DFT results

We ran r2SCANh on Sr2H3Cl [P-3m1, #164] and found that its unit cell volume is 101.6 Å³, its number of atoms in the cell is 6 and its volume per atom is 16.94 Å³. When ThTi2N4 [P21] is calculated with DFT-r2SCAN, the unit cell volume is 184.5 Å³ and the number of atoms in the cell is 14. When ThRhBC [P4/nmm] is calculated with DFT-r2SCAN, the unit cell volume is 113.7 Å³ and the number of atoms in the cell is 8. We ran SevenNet-l3i5 (machine-learned potential) on rutile-type ruthenium dioxide and found that its unit cell volume (Z = 2) is 64.81 Å³. When RhIrTe2 [P-3m1, #164] is calculated with r2SCAN+rVV10, the unit-cell volume (4 atoms) is 79.76 Å³. We ran WC on tantalum disilicide (TaSi2) [P4/nmm, #129] and found that its cell volume (6 atoms) is 91.76 Å³. We ran DFT-HSE06 on potassium nitrite (KNO2) [P2_1/c, #14] and found that its cell volume is 299.4 Å³ and its number of formula units Z is 4. We ran DFT-HSE06 on GdCoGe3 [Cmmm, #65] and found that its unit cell volume is 365.1 Å³, its number of atoms in the cell is 20 and its volume per atom is 18.26 Å³.